{"compound": "intermetallic CoRuCu10", "space_group": "Cm", "method": "HSE06", "remark": "another spin order may be lower", "total magnetic moment [μB/formula unit]": 3.20}
{"compound": "Cr3CNCl2", "space_group": "R3m", "method": "r2SCAN+rVV10", "remark": "the magnetic order is undecided", "total magnetic moment [μB/formula unit]": 3.00}
{"compound": "intermetallic TaAg6Al2", "space_group": "P4/nmm", "method": "r2SCAN", "total magnetic moment [μB/formula unit]": 0.00}
{"compound": "Ti5Te8", "space_group": "C2/m", "method": "r2SCAN+rVV10", "total magnetic moment [μB/formula unit]": 0.00}
{"compound": "CoNi2Zn", "space_group": "I4/mmm", "method": "r2SCAN", "total magnetic moment [μB/formula unit]": 2.82}
{"compound": "scandium hafnium nitride ScHfN2", "space_group": "R-3m", "method": "r2SCAN", "total magnetic moment [μB/formula unit]": 0.00}
{"compound": "CaLa(PO4)F2", "space_group": "Cc", "method": "r2SCAN", "total magnetic moment [μB/formula unit]": 0.00}
{"compound": "Li2CN2", "space_group": "I4/mmm", "method": "r2SCAN+rVV10", "total magnetic moment [μB/formula unit]": 0.00}
{"compound": "Y2Be2SiO7", "space_group": "P-421m", "method": "r2SCAN", "total magnetic moment [μB/formula unit]": 0.00}
{"compound": "KCu4(PO4)3", "space_group": "P-1", "method": "r2SCAN", "total magnetic moment [μB/formula unit]": 0.00}
{"compound": "potassium rhenium oxide KReO4", "space_group": "I41/a", "method": "r2SCAN", "total magnetic moment [μB/formula unit]": 0.00}
{"compound": "niobium boride NbB3", "space_group": "C2/m", "method": "r2SCAN", "total magnetic moment [μB/formula unit]": 0.00}
{"compound": "NiPt", "space_group": "Pnma", "method": "PBE", "total magnetic moment [μB/formula unit]": 1.1}
{"compound": "manganese molybdenum fluoride Mn2MoF7", "space_group": "C2221", "method": "r2SCAN+U", "total magnetic moment [μB/formula unit]": 0.00}
{"compound": "LuOBr", "space_group": "P4/nmm", "method": "r2SCAN+rVV10", "total magnetic moment [μB/formula unit]": 0.00}
{"compound": "indium aluminum nitride InAlN2", "space_group": "Pmc21", "method": "r2SCAN", "total magnetic moment [μB/formula unit]": 0.00}
{"compound": "intermetallic Sc2OsPb", "space_group": "P4/mmm", "method": "r2SCAN+rVV10", "total magnetic moment [μB/formula unit]": 0.00}
{"compound": "barium mercury selenide BaHgSe2", "space_group": "I4/mcm", "method": "r2SCAN+rVV10", "total magnetic moment [μB/formula unit]": 0.00}
{"compound": "cesium gold selenide CsAu5Se3", "space_group": "Pmma", "method": "PBE", "total magnetic moment [μB/formula unit]": 0.00}
{"compound": "intermetallic HfZrNi6", "space_group": "P-6m2", "method": "r2SCAN", "total magnetic moment [μB/formula unit]": 0.00}
{"compound": "PbB2O3F2", "space_group": "Iba2", "method": "r2SCAN+rVV10", "total magnetic moment [μB/formula unit]": 0.00}
{"compound": "intermetallic Mn3Ni4Al", "space_group": "I4/mmm", "method": "PBEsol", "total magnetic moment [μB/formula unit]": 4.01}
{"compound": "Co2SiO4", "space_group": "P21/c", "method": "PBE+U", "total magnetic moment [μB/formula unit]": 0.00}
{"compound": "silver magnesium vanadium fluoride AgMgVF6", "space_group": "Imma", "method": "r2SCAN", "total magnetic moment [μB/formula unit]": 0.00}
{"compound": "WSeS", "space_group": "P-6m2", "method": "vdW-DF3-opt2", "total magnetic moment [μB/formula unit]": 0.00}
{"compound": "GeO2", "space_group": "P63/mmc", "method": "HSE06+D3", "total magnetic moment [μB/formula unit]": 0.00}
{"compound": "intermetallic Co8Zn", "space_group": "I4/mmm", "method": "r2SCAN", "total magnetic moment [μB/formula unit]": 14.28}
{"compound": "iron silicide Fe11Si5", "space_group": "Pm-3m", "method": "r2SCAN", "remark": "the magnetic order is undecided", "total magnetic moment [μB/formula unit]": 15.90}
{"compound": "barium thorium fluoride BaThF6", "space_group": "Cm", "method": "r2SCAN", "total magnetic moment [μB/formula unit]": 0.00}
{"compound": "CuAsTe", "space_group": "Pnma", "method": "r2SCAN", "total magnetic moment [μB/formula unit]": 0.00}
{"compound": "CuCd2GaS4", "space_group": "Cm", "method": "r2SCAN", "total magnetic moment [μB/formula unit]": 0.00}
{"compound": "CsKMoOF5", "space_group": "Imm2", "method": "RS-DDH", "remark": "another spin order may be lower", "total magnetic moment [μB/formula unit]": 1.00}